Simulation summary

[r2SCAN] Zn4B6O12Se [I-43m]: unit cell volume = 451.7 Å³, number of atoms in the cell = 46, volume per atom = 9.820 Å³
[r²SCAN+rVV10] PrCl2F [P6_3/mmc]: volume of the unit cell (Z = 2) = 186.5 Å³, volume per atom = 23.31 Å³
[BLYP] BaAgF6 [R-3m]: cell volume (hexagonal axes, Z = 3) = 386.4 Å³
[r2SCAN] Ga2Al2N3As [Cmm2]: volume of the unit cell (16 atoms) = 214.2 Å³, volume per atom = 13.39 Å³
[PBEsol] Ba4BiAsO8 [Cmmm]: unit cell volume (28 atoms) = 460.1 Å³, volume per atom = 16.43 Å³
[r2SCAN] Cu2HgIn2SeS4 [Cm]: volume of the unit cell = 456.1 Å³, number of atoms in the cell = 20, volume per atom = 22.80 Å³
[r2SCAN] Ta2NbW5Os [C2/m]: unit cell volume (36 atoms) = 587.2 Å³
[Buckingham (force field)] TiO2(B) [C2/m]: unit cell volume = 286.5 Å³, number of formula units Z = 8